{"formula": "CH2N2", "sg": "Fdd2", "xc": "r²SCAN", "static dielectric constant": 6.8}